r2SCAN+rVV10 predicts that amorphous As7Ge7Te63S23 (remark: a learned potential made the glass; the alloy has partly unmixed; this method failed its lab check; its conductivities tend to be low) has an AF thermal conductivity at room temperature of 0.140 W/mK and a thermal diffusivity at room temperature of 0.118 mm²/s.
r2SCAN+rVV10 predicts that a-AsTeSe (atomic ratio As:Te:Se = 30:25:45) (remark: a learned potential made the glass; this method failed its lab check; its conductivities tend to be low) has an AF thermal conductivity at room temperature of 0.136 W/mK and a thermal diffusivity at room temperature of 0.107 mm²/s.